Simulation summary

[PBEsol+DMFT] SnIn2Rh2 [P-3m1]: electronic heat capacity coefficient = 5.180 mJ/(mol K²)
[PBEsol+DMFT] AlPtCoIr (110) surface [P4mm], 7.8 Å slab: electronic heat capacity coefficient = 67.32 mJ/(mol K²)
[PBEsol+DMFT] Al2PdNi [P21]: electronic heat capacity coefficient = 3.216 mJ/(mol K²)
[PBEsol+DMFT] Ni2ZrSi2 [I4/mmm]: electronic heat capacity coefficient = 6.345 mJ/(mol K²)
[PBEsol+DMFT] Ni7Si [Fm-3m], +2.4% [111] uniaxial strain: electronic heat capacity coefficient = 67.448 mJ/(mol K²)
[PBEsol+DMFT] AlRhCa2O6 [C2/m]: electronic heat capacity coefficient = 39.29 mJ/(mol K²)
[PBEsol+DMFT] SnGaNi [F-43m]: electronic heat capacity coefficient = 2.535 mJ/(mol K²)
[PBEsol+DMFT] D022 VPt3 [I4/mmm]: electronic heat capacity coefficient = 16.164 mJ/(mol K²)
[PBEsol+DMFT] BiIn2Au3Co2 [Pmm2], pressure: 8 GPa: electronic heat capacity coefficient = 41.904 mJ/(mol K²)
[PBEsol+DMFT] VSSe [P63mc]: electronic heat capacity coefficient = 13.242 mJ/(mol K²)
[PBEsol+DMFT] Ti5C4O (001) surface [Immm], 15.2 Å slab: electronic heat capacity coefficient = 7.89 mJ/(mol K²)
[PBEsol+DMFT] Cu6PtNiCo2 [Pm]: electronic heat capacity coefficient = 92.78 mJ/(mol K²)
[PBEsol+DMFT] Ti2C [Pbcn]: electronic heat capacity coefficient = 5.703 mJ/(mol K²)
[PBEsol+DMFT] AlCu2Co (11-20) surface [R3m], 3.9 Å slab: electronic heat capacity coefficient = 35.596 mJ/(mol K²)
[PBEsol+DMFT] ZnTiSc2N [P4/mmm], -1.5% [001] uniaxial strain: electronic heat capacity coefficient = 6.495 mJ/(mol K²)
[PBEsol+DMFT] chromium diarsenide (CrAs2) [C2/m]: electronic heat capacity coefficient = 4.260 mJ/(mol K²)
[PBEsol+DMFT] TiCo5 [F-43m], +0.75% biaxial strain in the (001) plane: electronic heat capacity coefficient = 83.04 mJ/(mol K²)
[PBEsol+DMFT] NbHf3N4 [Pmmm]: electronic heat capacity coefficient = 6.560 mJ/(mol K²)
[PBEsol+DMFT] Co5Ta4, film with its surfaces parallel to the (100) planes, approx. thickness: 12 Å, orientation: {110} (parent cubic basis): electronic heat capacity coefficient = 29.412 mJ/(mol K²)
[PBEsol+DMFT] VP4, (001) film, about 8 Å thick, with As for the outermost P: electronic heat capacity coefficient = 8.580 mJ/(mol K²)
[PBEsol+DMFT] WCrCN [P3m1]: electronic heat capacity coefficient = 6.780 mJ/(mol K²)
[PBEsol+DMFT] NiPt [Pmmn], -1% [001] uniaxial strain: electronic heat capacity coefficient = 18.306 mJ/(mol K²); vs experiment: unstrained Pt0.5Ni0.5 (alloy, disordered fcc, Fm-3m): Sommerfeld coefficient 12.81 mJ/(mol K²) (polycrystal, disordered, low-temperature specific heat)
[PBEsol+DMFT] Ag2CdVTe4 [I-42m], -0.5% uniaxial strain along [001]: electronic heat capacity coefficient = 32.192 mJ/(mol K²)
[PBEsol+DMFT] CuNiTe [F-43m], -1% equibiaxial strain in (001): electronic heat capacity coefficient = 4.359 mJ/(mol K²)